AlZr3N in Cmcm, No. 63 | r2SCAN | unit cell volume (Z = 4): 349.8 Å³
L21 ZnCo2Ge | MACE-MPA-0 (machine-learned potential) | cell volume: 189.9 Å³ | number of atoms in the cell: 16